Calculated properties

Formula, Space group, Method, Result
orthorhombic RhAgCu2, "Pmm2, no. 25", PBEsol+DMFT, electronic specific heat coefficient 8.908 mJ/(mol K²)
Ce2NpTaN6, P21/c, r2SCAN meta-GGA, hull distance 32 meV atom⁻¹; atomisation energy per atom 6.42 eV atom⁻¹; electronic DOS g(E_F) 0.66 per eV per atom; γ_band 15.6 mJ/(mol K²); density ρ 9.62 g cm⁻³; formation energy with SOC -1.547 eV atom⁻¹